Within DFT-HSE06, a (100)-oriented surface of Pd$_7$Pt$_3$ [C2/m, no. 12] (20.6-Å-thick slab) is found to have an electronic density of states near the Fermi level (within about 0.2 eV) of 1.165 states/eV per atom.
Ru$_5$GeSi$_4$ [P4/mmm, no. 123] was studied in DFT-PBEsol, where its electronic density of states near the Fermi level (within about 0.2 eV) equals 0.100 states/eV per atom, its shear modulus (VRH average) equals 112.5 GPa, its aggregate Young's modulus Y (VRH) equals 296.2 GPa, its C11 equals 509.8 GPa, its C12 equals 151.1 GPa and its C13 equals 151.2 GPa.
Within DFT-r2SCAN, Co$_6$SiGe$_3$ [Cm, no. 8] (-3.6% [001] uniaxial strain) (remark: doubtful: the average over energy may be far from the value at the Fermi level itself, and can even change the other way) is found to have an electronic density of states near the Fermi level (within about 0.2 eV) of 0.382 states/eV per atom.
Zr$_4$CN$_3$ [P2/m, no. 10] was studied in WC, where its electronic density of states near the Fermi level (within about 0.2 eV) equals 0.290 states/eV per atom.
AuSi4As2 [C2/m] (on the lattice of AuSi4P2) was studied in DFT-HSE06, where its electronic density of states near the Fermi level (within about 0.2 eV) equals 0.224 states/eV per atom.
Within DFT-HSE06, a (11$\bar{2}$0)-oriented surface of WTaTi [P3m1, no. 156] (4.5-Å-thick slab) is found to have an electronic density of states near the Fermi level (within about 0.2 eV) of 1.142 states/eV per atom.
Within EV93, VHf$_2$SSe$_5$ [P3m1, no. 156] is found to have an electronic density of states near the Fermi level (within about 0.2 eV) of 0.249 states/eV per atom, a DOS spin polarization near E$_F$ of 77.87 % and a maximum local spin moment of 1.353 μB.
Within DFT-r2SCAN, Hf3TiCN2 [I4mm] is found to have an electronic density of states near the Fermi level (within about 0.2 eV) of 0.480 states/eV per atom.